Calculations on RbZnP (P-6m2, no. 187) with MACE-MPA-0 (machine-learned potential) yield a volume of the conventional unit cell (Z = 1) of 81.78 Å³.